First-principles data

* KIn3S5 (R32): r²SCAN+rVV10 ΔHf -0.91 eV per atom
* KCuUSe3 (Cmcm): r²SCAN+rVV10 ΔHf -1.31 eV per atom
* Cu2MgSiSe4 (Pmn2_1), Se-site N, Wyckoff site 2a, (x, y, z) = (0, 0.7, 0.34), atomic chemical potentials minimizing the defect formation energy: r²SCAN with HSE06 band edges (remark: further charges may be stable) E_f(q = 0, EF = E_VBM) 2.63 eV, E_f(q = -1, EF = E_VBM) 3.09 eV
* Ti4CN3 (Pm-3m), temp. 300 K: DFT (r2SCAN) cubic-to-harmonic force ratio in percent at classical thermal displacements 10, % of heat-carrying phonon scattering from 4ph processes 4, off-diagonal contribution to lattice thermal conductivity in percent 1
* NaWBr6 (C2/c): hybrid DFT (HSE06) calculated energy gap 1.12 eV
* Cu2AuGeTe4 (I-42m): r²SCAN+rVV10 DOS at the Fermi level (SOC included) 0.44 per eV per atom
* La12Ru6Bi (Im-3): DFT (r2SCAN) DOS at EF 1.03 per eV per atom
* Na2ZnS2 (Ibam): DFT (r2SCAN) average frequency weighted by the Na partial VDOS 144 1/cm, average frequency weighted by the Zn partial VDOS 148 1/cm, average frequency weighted by the S partial VDOS 211 1/cm